DFT results

DFT (LDA) run on monoclinic Si (#11), (0 1 0) facet, H-capped slab of thickness 7.7 Å finished: VBM depth below vacuum = 5.2 eV
DFT-r2SCAN run on monoclinic Zn3As2O8 (#14), (0 1 1) facet, terminated by O (out of AsO) over Zn, O, As (out of AsO) and O, from the bulk band edges finished: VBM depth below vacuum = 8.1 eV
r2SCAN+U run on tetragonal CoSr2Ge2O7 (#113), (1 1 0) facet, terminated by GeO over 2 O, from the bulk band edges finished: VBM depth below vacuum = 5.4 eV
HLE16 run on tetragonal In2KClBr2 (#139), (1 1 0) facet, 9.6 Å thick film finished: VBM depth below vacuum = 5.7 eV
r2SCAN+rVV10 run on tetragonal BaSe3 (#113), (1 0 1) facet, terminated by Se over Ba, Se and Se, from the bulk band edges finished: VBM depth below vacuum = 4.9 eV
DFT-r2SCAN run on BaZn(CO3)F2 (P63/m), (10-12) surface, ending in F over O, from the bulk band edges finished: VBM depth below vacuum = 7.7 eV
DFT-HSE06 run on trigonal SrSbAsO6 (#149), (10-11) facet, terminated by 2 O over Sb, from the bulk band edges finished: VBM depth below vacuum = 8.5 eV
r2SCAN+rVV10 run on tetragonal ordered Cd0.2Zn0.8Te (#82), (1 2 0) facet finished: VBM depth below vacuum = 5.4 eV
PBEsol+SOC run on scheelite-type UGeO4, (0 0 1) facet, 8.2 Å thick film finished: VBM depth below vacuum = 4.2 eV
DFT-r2SCAN run on paraelectric NbLiO3, (01-18) facet finished: VBM depth below vacuum = 7.3 eV
r2SCAN+D3(BJ) run on monoclinic Ba2GeO2S2 (#11), (0 1 0) facet, 12.2 Å thick film finished: VBM depth below vacuum = 5.9 eV
DFT-HSE06 run on CuCrSnS4 (Imma), (110) surface, ending in half a plane of Cu over S, from the bulk band edges finished: VBM depth below vacuum = 6.0 eV